## Sr$_{5}$Ga$_{5}$Si in P$\bar{6}$m2, #187
DFT-r2SCAN results
absorption cross section per particle volume (C$_{abs}$/V) for a small sphere immersed in water, 400 to 700 nm: 16 μm²/μm³
absorption cross section per particle volume (C$_{abs}$/V) for a small sphere immersed in water, 700 to 1350 nm: 3.8 μm²/μm³

## ScPd$_{2}$In$_{2}$ in R$\bar{3}$m, #166
DFT-r2SCAN results
absorption cross section per particle volume (C$_{abs}$/V) for a small sphere immersed in water, 400 to 700 nm: 16 μm²/μm³
absorption cross section per particle volume (C$_{abs}$/V) for a small sphere immersed in water, 700 to 1350 nm: 4.7 μm²/μm³

## Sc$_{6}$GeTe$_{5}$ in C2/m, #12
DFT-r2SCAN results
absorption cross section per particle volume (C$_{abs}$/V) for a small sphere immersed in water, 400 to 700 nm: 12 μm²/μm³
absorption cross section per particle volume (C$_{abs}$/V) for a small sphere immersed in water, 700 to 1350 nm: 13 μm²/μm³

## CeFe2Ge2 (cerium iron germanide) in I4/mmm, no. 139
DFT-r2SCAN results
absorption cross section per particle volume (C$_{abs}$/V) for a small sphere immersed in water, 400 to 700 nm: 18 μm²/μm³
absorption cross section per particle volume (C$_{abs}$/V) for a small sphere immersed in water, 700 to 1350 nm: 5.1 μm²/μm³

## Pd$_{3}$CuBe$_{2}$ in P4/mmm, #123
DFT-r2SCAN results
absorption cross section per particle volume (C$_{abs}$/V) for a small sphere immersed in water, 400 to 700 nm: 19 μm²/μm³
absorption cross section per particle volume (C$_{abs}$/V) for a small sphere immersed in water, 700 to 1350 nm: 5.1 μm²/μm³

## Zr$_{3}$Co$_{2}$CuAl$_{3}$ in P$\bar{6}$2m, #189
DFT-r2SCAN results
absorption cross section per particle volume (C$_{abs}$/V) for a small sphere immersed in water, 400 to 700 nm: 12 μm²/μm³
absorption cross section per particle volume (C$_{abs}$/V) for a small sphere immersed in water, 700 to 1350 nm: 3.1 μm²/μm³

## TiNiCuZn in F-43m
DFT-r2SCAN results
absorption cross section per particle volume (C$_{abs}$/V) for a small sphere immersed in water, 400 to 700 nm: 14 μm²/μm³
absorption cross section per particle volume (C$_{abs}$/V) for a small sphere immersed in water, 700 to 1350 nm: 7.1 μm²/μm³

## TiNbRu in Cmcm, #63
DFT-r2SCAN results
absorption cross section per particle volume (C$_{abs}$/V) for a small sphere immersed in water, 400 to 700 nm: 7.9 μm²/μm³
absorption cross section per particle volume (C$_{abs}$/V) for a small sphere immersed in water, 700 to 1350 nm: 3.2 μm²/μm³

## CrAl$_{2}$ in Cmcm, #63
DFT-r2SCAN results
absorption cross section per particle volume (C$_{abs}$/V) for a small sphere immersed in water, 400 to 700 nm: 12 μm²/μm³
absorption cross section per particle volume (C$_{abs}$/V) for a small sphere immersed in water, 700 to 1350 nm: 4.5 μm²/μm³

## HoPdSn in P$\bar{6}$2m, #189
DFT-r2SCAN results
absorption cross section per particle volume (C$_{abs}$/V) for a small sphere immersed in water, 400 to 700 nm: 14 μm²/μm³
absorption cross section per particle volume (C$_{abs}$/V) for a small sphere immersed in water, 700 to 1350 nm: 3.1 μm²/μm³

## MgGaSn2 in Cmmm
DFT-r2SCAN results
absorption cross section per particle volume (C$_{abs}$/V) for a small sphere immersed in water, 400 to 700 nm: 5.9 μm²/μm³
absorption cross section per particle volume (C$_{abs}$/V) for a small sphere immersed in water, 700 to 1350 nm: 1.4 μm²/μm³

## Sc2AuGa in P4/mmm
DFT-r2SCAN results
absorption cross section per particle volume (C$_{abs}$/V) for a small sphere immersed in water, 400 to 700 nm: 16 μm²/μm³
absorption cross section per particle volume (C$_{abs}$/V) for a small sphere immersed in water, 700 to 1350 nm: 7.9 μm²/μm³